Simulation summary

Q: What does r²SCAN+U+rVV10 give for NiFe5In6O18 (P-62m)?
A: The energy gain of the lowest magnetic state found (collinear or noncollinear) over the trial's own order is 7.3 meV per magnetic atom, the frozen-geometry noncollinear (NCL) energy gain is 5.9 meV per magnetic atom, the stabilisation energy of non-collinear magnetic order with respect to the lowest-energy collinear order is 7.3 meV per magnetic atom, the energy gain of noncoplanar order over the lowest coplanar or collinear state is 0.0 meV per magnetic atom and the EFM − E_min (minimum over collinear and non-collinear orders) is 178 meV per magnetic atom.